First-principles data

compound  symmetry  system  method  100 × F_cubic/F_harmonic at classical thermal displacements  100 × τ_4ph⁻¹/τ_total⁻¹ for heat-carrying modes
CaMg6ZnO8  P4/mmm  at 300 K  DFT (r2SCAN)  13  9